With HSE06, we obtain for Cd2Zn3O5 (Cm, no. 8) (uniaxial [100] strain of +2.4%) a lowest optical phonon at the zone centre (negative if imaginary) of 66.20 cm⁻¹. With HSE06, we obtain for chalcopyrite ZnSnN2 a lowest optical phonon at the zone centre (negative if imaginary) of 147.1 cm⁻¹. Calculations on Co2AlSi2 (P-3m1, no. 164) with MACE-MPA-0 (machine-learned potential) yield a lowest optical phonon at the zone centre (negative if imaginary) of 172.8 cm⁻¹. With SevenNet-0 (machine-learned potential), we obtain for LaMnGe (P4/nmm) a lowest optical phonon at the zone centre (negative if imaginary) of 49.44 cm⁻¹. With GGA-PBEsol, we obtain for AuAlS2 (C2/c) (+1.5% biaxial strain in the (001) plane, other dimensions held) a lowest optical phonon at the zone centre (negative if imaginary) of 55.36 cm⁻¹. With PET-MAD-S 1.6 (machine-learned potential), we obtain for Sc2CF2 (P-3m1, no. 164) a lowest optical phonon at the zone centre (negative if imaginary) of 180.4 cm⁻¹, a mean lattice thermal conductivity at 300 K of 17.40 W/(m K), a lattice thermal conductivity across the c axis at 300 K of 24.52 W/(m K), a lattice thermal conductivity along the c axis at 300 K of 3.148 W/(m K) and a mean lattice thermal conductivity at 300 K with a single isotope of each element of 17.40 W/(m K). Calculations on LiAg3 (Pm-3m, no. 221) with rev-vdW-DF2 yield a lowest optical phonon at the zone centre (negative if imaginary) of 101.4 cm⁻¹. With r²SCAN, we obtain for LaRh2Si2N (I4/mmm, no. 139) (+4.5% (100) biaxial strain, out-of-plane dimension fixed) a lowest optical phonon at the zone centre (negative if imaginary) of 75.77 cm⁻¹. With r2SCAN+D3(BJ), we obtain for Lu2In2GaN5 (R-3m) a lowest optical phonon at the zone centre (negative if imaginary) of 56.68 cm⁻¹, a mean electronic relative permittivity of 8.193 and a long-wavelength refractive index (mean over directions) of 2.862. Calculations on ZrTiTe4 (P2/m, no. 10) (shear strain of +3.6% between the [010] and [100] directions) with HSE06+D3(BJ) yield a lowest optical phonon at the zone centre (negative if imaginary) of 72.34 cm⁻¹. With GGA-PBEsol, we obtain for LaO2 (C2/m, no. 12) a lowest optical phonon at the zone centre (negative if imaginary) of 102.3 cm⁻¹. Calculations on Sn5S2Te3 (Cm, no. 8) with r²SCAN yield a lowest optical phonon at the zone centre (negative if imaginary) of 20.12 cm⁻¹. With r²SCAN, we obtain for Ba2MgCd3Ge4 (C222, no. 21) (+1% isotropic strain within the (001) plane) a lowest optical phonon at the zone centre (negative if imaginary) of 40.20 cm⁻¹. Calculations on CaY3Pt4Zn2 (C2, no. 5) with PET-OMAD-S (machine-learned potential) yield a lowest optical phonon at the zone centre (negative if imaginary) of 72.68 cm⁻¹. With HSE06, we obtain for CaLaRh2 (Fm-3m, no. 225) a lowest optical phonon at the zone centre (negative if imaginary) of 80.12 cm⁻¹. Calculations on MgGa2HfO6 (R3, no. 146) (uniaxial [11-20] strain of -2.4%) with GGA-PBEsol yield a lowest optical phonon at the zone centre (negative if imaginary) of 138.2 cm⁻¹, a mean electronic relative permittivity of 4.298 and a long-wavelength refractive index (mean over directions) of 2.073.